TM gives PbSiGe4 [Cc] (remark: doubtful: it includes the strain energy of another functional's geometry) a mixing enthalpy with respect to Imm2 PbGe2 and Imm2 SiGe2 of 13.49 meV/atom.

r²SCAN gives ZrPd5Ga2 [I4/mmm] an unscreened free-carrier plasma energy ħω_p of 3.68 eV, an unscreened plasma energy (minimum over polarisation directions) of 3.08 eV, an energy of the lowest plasmon mode of 12.06 eV, an α_s (opaque sample) of 45 %, a daylight transmittance of a 10 nm film of 16 % and a width of the hyperbolic region of 0.00 eV.

HSE06 gives a (001) slab of HoBi2O4Cl [P4/mmm] (half a layer of Cl termination above Bi, from the bulk band edges) (remark: 4f levels left out) a surface IP of 7.35 eV.

HSE06 predicts that vanadium incorporated on the Cr sublattice in Cu2CoCrO4 [C2/m] (sublattice concentration 1/4) has a substitutional energy of -0.86 eV.

r²SCAN+rVV10 predicts that CH4LiN3 [P21/c] has a first-neighbor distance r(N–H) of 1.02 Å, a first-neighbor distance r(C–N) of 1.33 Å and a first-neighbor distance r(Li–N) of 2.04 Å.

r²SCAN+rVV10 gives a Co(0001)/HfC(001) (rock salt structure) stack an interfacial work of separation of 3.00 J/m^2, a work of adhesion (capped at twice the metal surface energy) of 3.00 J/m^2, an angle of contact of 79.7 deg and an interface spacing of 1.86 Å.

BEEF-vdW, Reuss's bound, as under hydrostatic pressure gives huntite-type GdFe3(BO3)4 a compression modulus of 143 GPa.

r²SCAN predicts that ZrFeP [P4/nmm] has a mean local plus induced spin moment per Fe atom of 2.35 μ_B.